Calculated properties

[r²SCAN] PdPt4Zn5 (P4/mmm, No. 123): absorption cross section per particle volume (C_abs/V) for a small sphere immersed in water, 400 to 700 nm = 21 μm²/μm³, absorption cross section per particle volume (C_abs/V) for a small sphere immersed in water, 700 to 1350 nm = 5.7 μm²/μm³
[r²SCAN] Co3Ir (P63/mmc): absorption cross section per particle volume (C_abs/V) for a small sphere immersed in water, 400 to 700 nm = 8.5 μm²/μm³, absorption cross section per particle volume (C_abs/V) for a small sphere immersed in water, 700 to 1350 nm = 3.3 μm²/μm³
[r²SCAN] Mn2CoNi2PtAl2 (P-4m2): absorption cross section per particle volume (C_abs/V) for a small sphere immersed in water, 400 to 700 nm = 18 μm²/μm³, absorption cross section per particle volume (C_abs/V) for a small sphere immersed in water, 700 to 1350 nm = 9.3 μm²/μm³
[r²SCAN] MgGa3Sn (Pmmn, No. 59): absorption cross section per particle volume (C_abs/V) for a small sphere immersed in water, 400 to 700 nm = 5.3 μm²/μm³, absorption cross section per particle volume (C_abs/V) for a small sphere immersed in water, 700 to 1350 nm = 2.0 μm²/μm³